Mg2LaCdP3 [P63/mmc] by r²SCAN => density 3.883 g/cm³, mean distance to the nearest neighbour 2.623 Å, lattice constant a 4.278 Å, lattice constant c 21.20 Å, mean distance from the Cd site to its 3 nearest neighbours 2.470 Å